{"formula": "Ga3Ce3Ge2O10S3", "sg": "No. 190", "xc": "revPBE", "site-resolved spin magnetic moment of Ce [Bohr magnetons]": 0.94}